Calculated properties

r2SCAN predicts that Sr₂IrO₅ in No. 146 has a conventional cell volume (hexagonal axes) of 1022 Å³, a number of formula units Z of 9 and a volume per atom of 14.19 Å³.